Computed values

| Formula | Symmetry | System | Theory | Remark | Electron effective mass [m_0] |
|---|---|---|---|---|---|
| Ac₂Cs₂S₆U | C2/m | - | r²SCAN+rVV10 | - | 12.00 |
| NaInP2S6 | Fdd2 | - | r²SCAN+rVV10 | - | 1.10 |
| Ge₂I₆Sr | C2/m | -1% biaxial strain in the (001) plane | rev-vdW-DF2 | - | 0.45 |
| Ag3(PO4)2 | P21/c | - | r2SCAN | - | 2.30 |
| C8H18N2NiO6 | P21 | - | r²SCAN+rVV10 | - | 36.00 |
| Ca₂NbO₆Pd | P2₁/m | - | r2SCAN | - | 1.40 |
| TlVF8 | Amm2 | +2% uniaxial strain along [001], other dimensions held | PBEsol | - | 0.50 |
| β-Al2TiO5 | Cmcm | +2% uniaxial strain along [001], other dimensions held | r2SCAN | - | 2.45 |
| AuCsSeTe₂ | C2/c | - | EV93 | - | 0.93 |
| Ga2Al3N5 | R3m | - | rev-vdW-DF2 | - | 0.25 |
| C₉H₁₁ClN₂O | P-1 | at 2 GPa | HSE06+D3 | doubtful | 4.63 |
| hafnium silicate | Cmmm | on the lattice of TiSiO4 | PBEsol | - | 0.59 |